Calculated properties

Q: What does DFT (r2SCAN) give for La12TiV13O42 in P1?
A: The volume of the conventional unit cell (68 atoms) is 815.3 Å³.

Task: estimate the PET-OMat-S (machine-learned potential) result for AgCo4 in C2, no. 5.
Answer: volume of the conventional unit cell 249.2 Å³ and number of formula units Z 4

Task: estimate the SevenNet-l3i5 (machine-learned potential) result for Ru2Pt2GeSi in R3m, no. 160.
Answer: volume of the conventional unit cell (hexagonal axes) 574.7 Å³ and number of atoms in the cell 36

Q: What does DFT (r2SCAN) give for AlTa4C2 in Cmcm, no. 63?
A: The volume of the conventional unit cell is 386.1 Å³ and the number of atoms in the cell is 28.

Q: What does PET-OMat-S (machine-learned potential) give for PdRb2BrCl2I in Amm2, no. 38?
A: The volume of the conventional unit cell (Z = 2) is 532.8 Å³.

Q: What does DFT (r2SCAN) give for RhZnTe in F-43m, no. 216?
A: The volume of the conventional unit cell is 230.5 Å³ and the number of atoms in the cell is 12.

Q: What does DFT (r2SCAN) give for Be13C5N2 in C2, no. 5?
A: The volume of the conventional unit cell is 1085 Å³ and the number of formula units Z is 8.

Q: What does MACE-MPA-0 (machine-learned potential) give for ZnBaS2O8 in R-3, no. 148?
A: The volume of the conventional unit cell (hexagonal axes) is 480.5 Å³, the number of atoms in the cell is 36 and the volume per atom is 13.35 Å³.

Q: What does HSE06+D3 give for MgPtO4H2 in Pm, no. 6?
A: The volume of the conventional unit cell is 65.84 Å³ and the number of formula units Z is 1.

Q: What does HISS give for Ni4Zr3Ge2Si2 in Immm, no. 71?
A: The volume of the conventional unit cell (22 atoms) is 314.2 Å³.

Task: estimate the r2SCAN+rVV10 result for MoBS3 in P-3m1, no. 164.
Answer: volume of the conventional unit cell (Z = 2) 162.8 Å³ and volume per atom 16.28 Å³

Q: What does DFT (r2SCAN) give for tetragonal zircon BiVO4 in I41/amd?
A: The volume of the conventional unit cell is 343.7 Å³ and the number of atoms in the cell is 24.

Q: What does DFT (PBEsol) give for Zn2PbSe3 in Immm, no. 71?
A: The volume of the conventional unit cell is 260.1 Å³, the number of atoms in the cell is 12 and the volume per atom is 21.67 Å³.

Task: estimate the r2SCAN+rVV10 result for PtNaCsS2 in Cmc21, no. 36.
Answer: volume of the conventional unit cell 540.4 Å³ and number of formula units Z 4

Task: estimate the DFT (r2SCAN) result for YLaAsSb in R3m, no. 160.
Answer: volume of the conventional unit cell (hexagonal axes) 357.2 Å³ and number of formula units Z 3

Task: estimate the DFT (r2SCAN) result for Zn8AgCa3 in R3m, no. 160.
Answer: volume of the conventional unit cell (hexagonal axes, Z = 3) 659.9 Å³